With r2SCAN, we obtain for NbLiAs2O7 [P1] a formation energy of -1.9 eV/atom.